First-principles data

Calculations on fcc Ru with rSCAN yield a volume of the conventional unit cell (4 atoms) of 54.15 Å³ and a volume per atom of 13.54 Å³.

With r²SCAN+rVV10, we obtain for SrSeO₄ (I4₁/amd) a volume of the conventional unit cell (Z = 4) of 366.2 Å³.

Calculations on Li₄InF₇ (P1̄) with r2SCAN yield a volume of the conventional unit cell of 141.6 Å³ and a number of formula units Z of 1.

With PBEsol, we obtain for TiVGaN (P63mc) a volume of the conventional unit cell of 95.84 Å³ and a number of formula units Z of 2.

With r²SCAN+rVV10, we obtain for HgIn₂Se₄ (Fd3̄m) a volume of the conventional unit cell (Z = 8) of 1487 Å³.

Calculations on TaW₂Mo₂ (I4/mmm) with r2SCAN yield a volume of the conventional unit cell of 161.5 Å³ and a number of atoms in the cell of 10.

With r2SCAN, we obtain for CoAg3Cu4 (P2/m) a volume of the conventional unit cell (Z = 1) of 110.4 Å³ and a volume per atom of 13.80 Å³.

With r²SCAN+U, we obtain for TiNb₂O₄ (P1̄) a volume of the conventional unit cell of 767.3 Å³ and a number of atoms in the cell of 63.

With r²SCAN+rVV10, we obtain for BeSO₄·4H₂O (I4̄c2) a volume of the conventional unit cell (Z = 4) of 669.6 Å³ and a volume per atom of 9.300 Å³.

Calculations on HfThCl8 (I-4m2) with r²SCAN+D3(BJ)-ATM yield a volume of the conventional unit cell of 497.0 Å³, a number of atoms in the cell of 20 and a volume per atom of 24.85 Å³.

Calculations on Pd2Au7 (P-31m) with PBEsol yield a volume of the conventional unit cell of 147.7 Å³ and a number of atoms in the cell of 9.

Calculations on CoCl₃ (R3̄) with rev-vdW-DF2 yield a volume of the conventional unit cell (hexagonal axes, Z = 6) of 473.7 Å³.